Within WC, HfZrC₂ (space group C2/m) is found to have a volume of the unit cell of 201.1 Å³ and a number of formula units Z of 4.

Within r2SCAN+rVV10, C10H7N3 (space group P-1) is found to have a volume of the unit cell (40 atoms) of 398.9 Å³.

Within DFT (PBEsol), NaLiGeTeO₆ (space group R3) is found to have a volume of the unit cell (hexagonal axes) of 352.3 Å³ and a number of atoms in the cell of 30.

Within DFT (r2SCAN), Nb₄CoGe (space group P4/mcc) is found to have a volume of the unit cell of 195.8 Å³ and a number of formula units Z of 2.

Within r2SCAN+D4, AlSiCN (space group P3m1) is found to have a volume of the unit cell of 41.24 Å³ and a number of formula units Z of 1.

Within DFT (r2SCAN), Cu₂InAlS₄ (space group I-42m) is found to have a volume of the unit cell of 314.6 Å³, a number of atoms in the cell of 16 and a volume per atom of 19.66 Å³.

Within DFT (PBEsol), YMgCo₂Ni₂ (space group Imm2) is found to have a volume of the unit cell of 164.6 Å³ and a number of formula units Z of 2.

Within hybrid DFT (HSE06), Sr2LaAlO5 (space group Pbcm) is found to have a volume of the unit cell (36 atoms) of 518.0 Å³ and a volume per atom of 14.39 Å³.

Ca₂Ni₂Rh (space group Immm) was studied in DFT (r2SCAN), where its volume of the unit cell (Z = 2) equals 183.3 Å³ and its volume per atom equals 18.33 Å³.

Within DFT (LDA), Ge3Sb4 (space group P63/m) is found to have a volume of the unit cell of 449.6 Å³ and a number of atoms in the cell of 14.

Within hybrid DFT (HSE06), K₂FeGe₃Se₈ (space group P2₁) is found to have a volume of the unit cell of 1738 Å³ and a number of atoms in the cell of 56.

YAl₂N₃ (space group Cmc2₁) was studied in DFT (PBEsol), where its volume of the unit cell (Z = 4) equals 297.6 Å³.

Ba₂LaBiO₆ (space group Fm-3m) was studied in DFT (r2SCAN), where its volume of the unit cell equals 691.2 Å³, its number of formula units Z equals 4 and its volume per atom equals 17.28 Å³.

Ba2RuZnO6 (space group Fm-3m) was studied in DFT (PBEsol) (remark: not the ground state), where its volume of the unit cell equals 514.4 Å³ and its number of formula units Z equals 4.

ZrPt₂Se₃Te₃ (space group P31m) was studied in r2SCAN+D3(BJ), where its volume of the unit cell (Z = 1) equals 240.5 Å³.

SiTe (space group R3m) was studied in vdW-DF3-opt2, where its volume of the unit cell (hexagonal axes, 6 atoms) equals 149.9 Å³ and its volume per atom equals 24.99 Å³.

Al (space group I4/mmm) was studied in DFT (PBE), where its volume of the unit cell equals 32.93 Å³ and its number of atoms in the cell equals 2.

Zn2SSe (space group R3m) was studied in DFT (r2SCAN), where its volume of the unit cell (hexagonal axes, 12 atoms) equals 253.2 Å³.

Hf3AlC2 (space group C2/m) was studied in DFT (r2SCAN), where its volume of the unit cell equals 707.5 Å³ and its number of formula units Z equals 8.

Within DFT (PBEsol), LaScTa₂O₈ (space group P2) is found to have a volume of the unit cell (12 atoms) of 151.7 Å³ and a volume per atom of 12.64 Å³.

GaSb was studied in DFT (PBE), where its volume of the unit cell equals 239.6 Å³ and its number of atoms in the cell equals 8.

Within DFT (PBE), CoMg2 (space group P-3m1) is found to have a volume of the unit cell (Z = 1) of 51.49 Å³ and a volume per atom of 17.16 Å³.

Within DFT (r2SCAN), BaGaThTaN₃ (space group Cmcm) is found to have a volume of the unit cell of 497.0 Å³ and a number of atoms in the cell of 28.

ThNi₂Ge₂ (space group I4/mmm) was studied in r2SCAN+rVV10, where its volume of the unit cell (Z = 2) equals 165.9 Å³.

PoAlGaSe4 (space group I-4) was studied in DFT (r2SCAN), where its volume of the unit cell equals 387.4 Å³ and its number of formula units Z equals 2.

SnSi₂CGe₂ (space group Imm2) was studied in DFT (PBEsol), where its volume of the unit cell equals 228.1 Å³ and its number of formula units Z equals 2.

Pd2GaTe3 (space group P-3m1) was studied in r2SCAN+rVV10, where its volume of the unit cell (Z = 2) equals 282.8 Å³ and its volume per atom equals 23.57 Å³.

SrCo₄P₃ (space group P4/mmm) was studied in DFT (r2SCAN), where its volume of the unit cell equals 113.9 Å³, its number of atoms in the cell equals 8 and its volume per atom equals 14.23 Å³.

Within DFT (r2SCAN), Y₃HfAs₄ (space group Cmmm) is found to have a volume of the unit cell of 370.4 Å³ and a number of atoms in the cell of 16.

LiHgMoO₄ (space group P-1) was studied in DFT (r2SCAN), where its volume of the unit cell (Z = 2) equals 213.8 Å³.

C6H6Se4 (space group P21) was studied in HSE06+D3, where its volume of the unit cell (32 atoms) equals 475.5 Å³.

Within r2SCAN+D4, Ge₂SeS (space group P2₁/m) is found to have a volume of the unit cell (16 atoms) of 361.9 Å³.